Computed values

formula & space group & theory & result \\
\hline
monoclinic dilithium tetrachlorocuprate(II) & C2/m & r2SCAN+U & energy above the convex hull 9 meV per atom; mass density 2.72 g/cm3 \\
tetragonal CoPbNa₂O₄ & I4̄ & r2SCAN+U & energy above the convex hull 145 meV per atom; mass density 5.44 g/cm3; formation energy with SOC -1.350 eV per atom \\